Calculated properties

We ran r2SCAN+rVV10 on Ta2Co (space group I4/mcm) and found that its cell volume is 181.9 Å³ and its number of formula units Z is 4.
When CoPd (space group P-3m1) is calculated with MACE-MPA-0 (machine-learned potential), the unit cell volume (4 atoms) is 53.34 Å³ and the volume per atom is 13.33 Å³.
We ran GGA-PBEsol on Sc2Rh4ZnAgB (space group I4mm) and found that its unit cell volume is 256.0 Å³ and its number of atoms in the cell is 18.
We ran r2SCAN+rVV10 on half-Heusler LiMgP (space group F-43m) and found that its volume of the conventional unit cell (Z = 4) is 213.5 Å³.
We ran r²SCAN on NbV2As3 (space group P-6m2) and found that its volume of the conventional unit cell is 101.8 Å³ and its number of formula units Z is 1.
When BaTiWN4 (space group I-4) is calculated with HSE, the conventional cell volume is 270.9 Å³ and the number of formula units Z is 2.
When La2TiVO6 (space group R-3) is calculated with r2SCAN+U, the conventional cell volume (hexagonal axes) is 370.5 Å³, the number of formula units Z is 3 and the volume per atom is 12.35 Å³.
When Al5InGa2P2As6 (space group Pm) is calculated with PET-OMat-S (machine-learned potential), the unit-cell volume (16 atoms) is 376.4 Å³ and the volume per atom is 23.53 Å³.
When Ba3SrCu4Sb4 (space group C2/m) is calculated with r²SCAN, the conventional cell volume is 683.2 Å³, the number of formula units Z is 2 and the volume per atom is 28.47 Å³.
When stannite Cu2HgGeS4 is calculated with GGA-PBEsol, the volume of the unit cell (Z = 2) is 314.4 Å³.
When Mg2ScNbO6 (space group R3) is calculated with r2SCAN+rVV10, the cell volume V (hexagonal axes) is 326.7 Å³ and the number of formula units Z is 3.
When CoF2 (space group P42/mnm) is calculated with GGA-PBEsol, the unit cell volume is 68.25 Å³ and the number of formula units Z is 2.